DFT results

compound & symmetry & case & method & remark & result \\
\hline
LaPd$_{2}$Cu$_{3}$ & Cmmm, #65 & - & r²SCAN & - & stiffness coefficient c$_{44}$ 45.3 GPa; stiffness coefficient c$_{55}$ 45.4 GPa; stiffness coefficient c$_{66}$ 44.9 GPa \\
L12 Cu$_{3}$Al & - & - & r²SCAN & - & relative increase in electrical resistivity with temperature at 300 K 0.37 % per K; specific electrical resistance at 77 K 0.61 μΩ·cm; 8 nm wire resistivity at 300 K along the best of three axes 13 μΩ·cm; current-weighted MFP at 300 K 19 nm; Drude scattering time τ at 300 K 15 fs; carrier thermal conductivity at 300 K according to the Wiedemann–Franz law 180 W/m·K \\
C6H11NO4 & C2 & - & r2SCAN+rVV10 & - & stiffness coefficient c$_{44}$ 7.4 GPa; stiffness coefficient c$_{55}$ 16.2 GPa; stiffness coefficient c$_{66}$ 9.5 GPa; stiffness coefficient c$_{15}$ 10.8 GPa; stiffness coefficient c$_{25}$ -0.1 GPa; stiffness coefficient c$_{35}$ 11.6 GPa \\
In3Se2 & R-3m & - & r2SCAN+rVV10 & - & ΔE$_{f}$ -0.48 eV per atom \\
(10$\bar{1}$0) Hf$_{2}$ZnC surface & P6$_{3}$/mmc, #194 & 11.2-Å-thick slab & DFT-LDA & - & calculated E$_{g}$ 0.00 eV \\
AgNiF5 & C2/c & - & r2SCAN+U and HSE06 & - & highest polar longitudinal optical phonon frequency 619 cm-1 \\
TaMo3 & Fm-3m & - & HSE & - & calculated E$_{g}$ 0.00 eV \\
FeCoB2 & Amm2 & (001) surface, ending in Co over B & r²SCAN & - & WF 4.91 eV \\
CsKIn$_{2}$Pb$_{2}$ & P4mm, #99 & - & HSE & - & calculated E$_{g}$ 0.00 eV \\
Ni$_{3}$PtAg$_{5}$ & Imm2, #44 & ferromagnetic order & BEEF-vdW & - & magnetic moment 0.13 μ_B/atom \\
Ni2S & Cmc21 & - & r²SCAN & - & ρλ product along the least favorable axis 23.1 ×10⁻¹⁶ Ω m² \\
Ba$_{2}$ZnSe$_{3}$ & Pnma, #62 & temperature: 300 & GGA-PBEsol & - & κ$_{L}$ in the highest-conductivity direction (BTE, PBEsol, 300 K) 1.88 W/m·K; directionally averaged isotopically pure lattice thermal conductivity κ$_{lat}$ at 300 K from the Boltzmann transport equation with the PBEsol functional 1.33 W/m·K; τ$_{4ph}$⁻¹/τ$_{tot}$⁻¹ of heat-carrying modes (300 K, BTE, PBEsol) 7.0 %; phonon mean free path at 50% cumulative lattice thermal conductivity at 300 K (BTE, PBEsol) 18.6 nm; a-axis lattice thermal conductivity at 300 K (BTE, PBEsol) 1.01 W/m·K; κ$_{L}$ along b at 300 K (BTE, PBEsol) 1.88 W/m·K \\
Zr$_{2}$Pd$_{4}$Pt & C2/m, #12 & - & r²SCAN & - & calculated E$_{g}$ 0.00 eV \\
Ti8CN7 & Fm-3m & - & r²SCAN & - & SC gap 1.1 meV; relative spread of the superconducting gap 39 %; superconducting London penetration depth 42 nm; coherence length 66 nm; phonon-enhanced Sommerfeld coefficient 24 mJ/(K² mol of formula units); total DOS at the Fermi level (both spins) 0.38 per eV per atom \\
Zr2Ni2Zn & P4/mbm & - & r²SCAN & - & modulus of rigidity (G) 48.9 GPa; Young's modulus (Y) 131 GPa; Poisson's ratio 0.34; crystallographic density D$_{x}$ 7.57 g/cm^3; modulus of hydrostatic compression 140 GPa; universal anisotropy index (5G_V/G$_{R}$ + K$_{V}$/K$_{R}$ − 6) 0.28 \\
Mg$_{4}$IrPtAl$_{2}$ & P$\bar{6}$m2, #187 & P = 4 GPa & mBEEF & - & mean density of states in a window of roughly ±0.2 eV centred on E$_{F}$ 0.419 states/eV per atom \\
rutile tin dioxide & P4$_{2}$/mnm, #136 & Ti interstitial ($\mathrm{Ti_{i}}$) & r2SCAN with HSE06 band edges & further charges may be stable & E$_{ZPL}$ (hole capture, initial charge +3) 2.08 eV \\
CrRhIr$_{6}$ & P4/mmm, #123 & - & r²SCAN & - & N(E$_{F}$) with SOC 0.78 per eV per atom; cohesive energy with SOC 6.01 eV per atom \\
NaInGaI$_{3}$ & P2$_{1}$/m, #11 & - & r2SCAN+rVV10 & - & volume per atom 35.8 Å³ per atom \\
Cs$_{3}$Tl$_{2}$NpCl$_{9}$ & P$\bar{3}$m1, #164 & - & r2SCAN+U & - & abs(m$_{spin}$) on Np (SOC) 2.75 Bohr magnetons \\
RbNa$_{2}$ZrF$_{8}$ & P2/m, #10 & - & HSE & - & largest absolute integrated magnetization in any F atomic sphere 0.48 Bohr magnetons \\
V$_{8}$Al$_{4}$C$_{3}$N & P$\bar{3}$m1, #164 & - & r²SCAN & - & reflectance dip wavelength 650 nm; R at the reflectance dip 40 % \\
MgMnRhPt & F$\bar{4}$3m, #216 & - & MACE-MPA-0 (machine-learned potential) & - & volume per atom 14.9 Å³ per atom \\
LiPrO2 & P21/c & Pr on Li's site, in the growth that favours it most & r2SCAN with HSE06 band edges & further charges may be stable & ΔH$_{f}$ (E$_{F}$ = E$_{VBM}$ + E$_{g}$/2) 0.04 eV \\